rhombohedral Y2Cu3Si in R-3m, #166 / PET-OMat-S (machine-learned potential) / unit-cell volume (hexagonal axes): 305.8 Å³ / number of atoms in the cell: 18
monoclinic ZnBiS2Cl in C2/m, #12 / r2SCAN / unit-cell volume (20 atoms): 435.1 Å³
tetragonal Mg2SnS2Te in I4/mmm, #139 / rMS-RPBEl / unit-cell volume: 286.9 Å³ / number of formula units Z: 2 / volume per atom: 23.91 Å³
Mn3Co2Si in Fd-3m / r2SCAN / unit-cell volume: 1186 Å³ / number of formula units Z: 16 / volume per atom: 12.35 Å³
triclinic BaSc2Te4O12 in P-1, #2 / PBEsol / unit-cell volume (Z = 1): 313.5 Å³
rhombohedral RuPo2 in R3, #146 / r2SCAN+rVV10 / unit-cell volume (hexagonal axes, 27 atoms): 739.3 Å³
tetragonal SnMo4O6 in P4/mbm, #127 / r2SCAN / unit-cell volume: 261.8 Å³ / number of atoms in the cell: 22 / volume per atom: 11.90 Å³
triclinic Y2Sc2Ag3Hg5 in P1, #1 / PET-OMat-S (machine-learned potential) / unit-cell volume: 266.2 Å³ / number of atoms in the cell: 12 / volume per atom: 22.18 Å³
GeO in P4/nmm / rVV10 / unit-cell volume (Z = 2): 60.12 Å³ / volume per atom: 15.03 Å³
LuNbSi in P4/nmm / PBEsol / unit-cell volume (6 atoms): 115.0 Å³ / volume per atom: 19.16 Å³
double perovskite Cs2InBiBr6 in Fm-3m, #225 / r2SCAN / unit-cell volume: 1646 Å³ / number of atoms in the cell: 40
tetragonal Li2CaSiS4 in I-42m, #121 / r2SCAN+rVV10 / unit-cell volume (16 atoms): 305.1 Å³
Ru3Si in Fm-3m / r2SCAN / unit-cell volume: 216.7 Å³ / number of formula units Z: 4 / volume per atom: 13.54 Å³
rhombohedral La3AlS6 in R3, #146 / HSE06 / unit-cell volume (hexagonal axes): 762.9 Å³ / number of atoms in the cell: 30 / volume per atom: 25.43 Å³
Hf2ZrNi4Sb4 in I-42m / r2SCAN+rVV10 / unit-cell volume (22 atoms): 432.9 Å³
Pb2SnSeTe2 in Imm2 / r2SCAN / unit-cell volume: 389.0 Å³ / number of formula units Z: 2
monoclinic YScC in P2/m, #10 / PET-OMat-S (machine-learned potential) / unit-cell volume: 122.7 Å³ / number of atoms in the cell: 6
C15 CaIr2 in Fd-3m, #227 / vdW-DF2 / unit-cell volume: 470.1 Å³ / number of formula units Z: 8 / volume per atom: 19.59 Å³
monoclinic Ag5Al6 in C2/m, #12 / EAM (force field) / unit-cell volume: 367.4 Å³ / number of atoms in the cell: 22 / volume per atom: 16.70 Å³
monoclinic ZnHfRuO6 in P2/c, #13 / r2SCAN / unit-cell volume: 808.6 Å³ / number of formula units Z: 8
tetragonal RbAuH2 in I4/mcm, #140 / r2SCAN+rVV10 / unit-cell volume: 298.2 Å³ / number of formula units Z: 4
trigonal InNbBr6 in P312, #149 / r2SCAN+rVV10 / unit-cell volume (Z = 1): 252.5 Å³
HoIn3 in Pm-3m / r2SCAN / unit-cell volume: 97.55 Å³ / number of formula units Z: 1 / volume per atom: 24.39 Å³
Y2In3Al2N7 in R3m / PET-OMAD-S+D3(BJ) (machine-learned potential) / unit-cell volume (hexagonal axes): 485.8 Å³ / number of atoms in the cell: 42